Computed values

Mg2PdGa8 (space group P4/mmm), neutral Ga vacancy (site 2 of 3), 33-atom cell by DFT-PBEsol => near-Fermi-level density of states (DOS, window half-width ≈ 0.4 eV) 0.363 states/eV per atom
SrAu4Sb (space group F-43m, No. 216), neutral Au antisite on the Sb site (Au_{Sb}), 24-atom cell by r²SCAN+D4 => near-Fermi-level density of states (DOS, window half-width ≈ 0.4 eV) 0.269 states/eV per atom
YScB4 (space group P6/mmm), neutral C interstitial, 24-atom cell by DFT (r2SCAN) => near-Fermi-level density of states (DOS, window half-width ≈ 0.4 eV) 0.263 states/eV per atom
TiCoNiAl (space group P4/nmm, No. 129) by HISS => near-Fermi-level density of states (DOS, window half-width ≈ 0.4 eV) 0.484 states/eV per atom
Pd9Ag2Au (space group P-3m1, No. 164) by r²SCAN+SOC => near-Fermi-level density of states (DOS, window half-width ≈ 0.4 eV) 1.017 states/eV per atom, mixing enthalpy with respect to Pm-3m Pd3Ag and Pm-3m Pd3Au -3.038 meV per atom
Zr3PtSe8 (space group P-3m1), at 6 GPa by rVV10 => near-Fermi-level density of states (DOS, window half-width ≈ 0.4 eV) 0.220 states/eV per atom
indium monobismuthide (space group P2/m, No. 10), P2/m order with 42% unlike pairs by MS0 => near-Fermi-level density of states (DOS, window half-width ≈ 0.4 eV) 0.495 states/eV per atom
Nb3Mo (space group Fm-3m, No. 225), neutral Mo vacancy (V_{Mo}), 32-atom cell by DFT-PBEsol => near-Fermi-level density of states (DOS, window half-width ≈ 0.4 eV) 1.102 states/eV per atom
copper germanium selenide (space group P31m, No. 157) by revTPSS => near-Fermi-level density of states (DOS, window half-width ≈ 0.4 eV) 0.453 states/eV per atom
CrWN2 (space group Cm), Fe substituting for Cr, 1 in 8 by DFT-PBEsol => near-Fermi-level density of states (DOS, window half-width ≈ 0.4 eV) 0.473 states/eV per atom, net spin magnetic moment per cell 0.043 Bohr magnetons, max. atomic spin moment ms 2.479 Bohr magnetons
ordered GeAs0.5P0.5 (space group Amm2, No. 38), 3 + 3 superlattice by DFT (r2SCAN) (remark: doubtful: the k-mesh, or the interpolation on it, may be too coarse) => near-Fermi-level density of states (DOS, window half-width ≈ 0.4 eV) 0.212 states/eV per atom
Sr5Ge2Sb (space group Fmmm, No. 69), neutral Sr vacancy (V_{Sr}) (9-fold site), 32-atom cell by DFT-PBEsol => near-Fermi-level density of states (DOS, window half-width ≈ 0.4 eV) 0.407 states/eV per atom